Simulation summary

Formula  Symmetry  Functional  Remark  Excess enthalpy over a mechanical mixture of I4/m Ag<sub>4</sub>Sn and I4/m Au<sub>4</sub>Sn [meV atom⁻¹]
SnAu<sub>3</sub>Ag  No. 8  r2SCAN-L  doubtful: it includes the strain energy of another functional's geometry  -32.07